Simulation summary

Calculations on SSi₃Te₄Y₈ (space group R3̄m, rhombohedral) with r2SCAN+rVV10 yield an interband imaginary permittivity ε″ at 0.5 eV of 3.3, an interband imaginary permittivity ε″ at 0.75 eV of 1.1, an interband imaginary permittivity ε″ at 1 eV of 2.6, an interband imaginary permittivity ε″ at 1.25 eV of 6.8, an interband imaginary permittivity ε″ at 1.5 eV of 9.1 and an interband imaginary permittivity ε″ at 2 eV of 9.9.

Calculations on Cs3RbNp2Te6 (space group C2/m) with r2SCAN+rVV10 yield a zz component of the Rb electric-field-gradient tensor in its principal axis system of 4.11 ×10²¹ V/m², a ηQ(Rb) of 0.84, a size of the Rb NMR quadrupolar coupling CQ of 13.3 MHz and a highest nuclear quadrupole resonance frequency of rubidium of 7.37 MHz.

With r2SCAN with HSE06 band edges, we obtain for an AuCu₃/3C-SiC(001) Schottky junction (remark: this method failed its lab check) a ΦBn of 0.61 eV and a ΦBp of 1.61 eV.

With r2SCAN+rVV10, we obtain for As₄S₇Sn (space group P2₁/m, monoclinic) a zz component of the Sn electric-field-gradient tensor in its principal axis system of -7.37 ×10²¹ V/m² and a ηQ(Sn) of 0.03.

With r2SCAN+rVV10 shifted to the HSE06 gap, we obtain for CdCl₆Na₂Pd (space group P1, triclinic) a refractive index in the long-wavelength limit of 1.86, a high-frequency relative permittivity of 3.45, a refractive index at 589 nm of 1.93, a birefringence Δn at long wavelengths of 0.192, a birefringence at a wavelength of 589 nm of 0.234 and a Vd of 11.

With r2SCAN with HSE06 band edges, we obtain for Sr vacancy in SrSiN2 (space group P21/c) a ZPL of the conduction-band-to-defect transition (initial charge state -1) of 3.33 eV, a Franck-Condon shift dFC for capture of an electron by a center of charge -1 of 0.62 eV, an average phonon energy for electron capture in charge state -1 of 78 meV, a lower-bound Huang-Rhys factor for capture of an electron by the defect with charge -1 of 7.9, a classical activation energy for non-radiative electron capture by a centre of charge -1 of 2.99 eV and a peak emission energy Eem for electron capture at charge -1 (if radiative) of 2.71 eV.

Calculations on CaI₂·4H₂O (space group P2₁/c, monoclinic) with r2SCAN+rVV10 yield a zz component of the Ca electric-field-gradient tensor in its principal axis system of 4.00 ×10²¹ V/m², a ηQ(Ca) of 0.36, a size of the Ca NMR quadrupolar coupling CQ of 3.95 MHz, a highest nuclear quadrupole resonance frequency of calcium of 0.835 MHz, a zz component of the I electric-field-gradient tensor in its principal axis system of 7.64 ×10²¹ V/m² and a ηQ(I) of 0.40.

Calculations on the (001) surface of Cu2In2Te3S (space group C2) (ending in half a plane of Te over Cu) with r2SCAN+rVV10 yield a vertical relaxation of surface tellurium (negative towards the centre of the slab) of 0.24 Å.

With r2SCAN+rVV10, we obtain for trigonal SrMg₂Bi₂(0001) on top of monoclinic NdS₂(100) a work of interfacial separation of 0.85 J/m^2 and a minimum interfacial distance of 2.48 Å.

Calculations on GeSi₅Sn₂ (space group P3m1, trigonal) with GFN1-xTB (tight binding) yield a c44 of 22.25 GPa, a Poisson's ratio (Hill) of 0.323, an empirically predicted hardness HV of 4.104 GPa, a longitudinal sound velocity vl (polycrystalline) of 5.238 km s⁻¹, a vt (polycrystal) of 2.681 km s⁻¹ and a Debye characteristic temperature from elastic data of 306.9 K.

Calculations on AlRuSb (space group Cmce, orthorhombic) with r2SCAN+rVV10 yield a cell volume per atom of 18.4 Å³ per atom.

Calculations on Hf7As4 (space group C2/m) with r2SCAN yield an incompressibility of 145 GPa.